First-principles data

crystal & symmetry & method & remark & result \\
\hline
CaRe2O8 & C2/m & rVV10 & - & unit cell volume (22 atoms) 352.2 Å³; volume per atom 16.01 Å³ \\
Pb$_{2}$SSe$_{3}$ & #42 & BEEF-vdW & - & cell volume 663.9 Å³; number of formula units Z 4; volume per atom 27.66 Å³ \\
CHfSbTa & #186 & DFT-LDA & - & unit-cell volume (8 atoms) 127.3 Å³; volume per atom 15.91 Å³ \\
InGa3Sb4 & P-43m & PET-OMAD-S (machine-learned potential) & - & unit-cell volume 240.0 Å³; number of formula units Z 1 \\
Bi$_{3}$Po$_{2}$SbTe$_{4}$ & #166 & r2SCAN+rVV10 & - & conventional cell volume (hexagonal axes) 2113 Å³; number of formula units Z 6; volume per atom 35.21 Å³ \\
BaCo3(P2O7)2 & P21/c & r2SCAN+U & - & conventional cell volume 532.0 Å³; number of atoms in the cell 44; volume per atom 12.09 Å³ \\
VMn2Zn & P4/mmm & DFT (PBEsol) & doubtful & volume of the conventional unit cell (Z = 1) 48.05 Å³; volume per atom 12.01 Å³ \\
GeSi$_{9}$Sn$_{2}$ & #156 & HSE06 hybrid DFT & - & unit cell volume (Z = 1) 269.4 Å³ \\
HfYB4 & Pmmm & DFT (PBEsol) & - & volume of the unit cell 64.32 Å³; number of formula units Z 1 \\
NaHfI5 & Fddd & r2SCAN meta-GGA & - & cell volume (112 atoms) 4772 Å³; volume per atom 42.61 Å³ \\
FH$_{2}$Na$_{2}$Rb & #139 & SevenNet-l3i5 (machine-learned potential) & - & unit cell volume (12 atoms) 221.0 Å³ \\
CaLi$_{4}$N$_{6}$Si$_{2}$Sr$_{2}$ & #12 & r2SCAN meta-GGA & - & volume of the unit cell (30 atoms) 365.1 Å³ \\
NaInTe2 & I-42d & optB88-vdW & - & unit cell volume 616.2 Å³; number of atoms in the cell 16 \\
Cd$_{3}$MgO$_{4}$ & #8 & DFT (PBE) & - & volume of the conventional unit cell 250.1 Å³; number of formula units Z 2 \\
Ba$_{2}$LaNbO$_{6}$ & #225 & DFT (PBE) & - & volume of the unit cell (40 atoms) 669.0 Å³ \\
vanadium phosphide (VP) & #109 & r2SCAN meta-GGA & - & unit-cell volume 105.4 Å³; number of atoms in the cell 8; volume per atom 13.17 Å³ \\
CuGe$_{2}$Ni$_{5}$ & #123 & r2SCAN meta-GGA & - & conventional cell volume 89.60 Å³; number of formula units Z 1; volume per atom 11.20 Å³ \\
FHOZn & #31 & HSE06 hybrid DFT & - & cell volume (8 atoms) 73.57 Å³ \\
As$_{3}$HPb$_{5}$ & #193 & DFT (PBEsol) & - & volume of the conventional unit cell 427.4 Å³; number of formula units Z 2 \\
PtGe3Se3Te & P4/mmm & MACE-MPA-0 (machine-learned potential) & - & unit-cell volume 178.3 Å³; number of formula units Z 1 \\
Fe14CoNi & I4/mmm & DFT (PBEsol) & - & cell volume V 351.5 Å³; number of atoms in the cell 32 \\
Ca$_{6}$In$_{5}$Mg & #65 & r2SCAN meta-GGA & - & unit-cell volume 685.0 Å³; number of formula units Z 2 \\
LiAlSbNbO6 & Pm & vdW-DF-cx & - & volume of the unit cell 118.8 Å³; number of atoms in the cell 10 \\
Cu$_{3}$ITe & #198 & r2SCAN+rVV10 & - & unit-cell volume 468.0 Å³; number of atoms in the cell 20; volume per atom 23.40 Å³ \\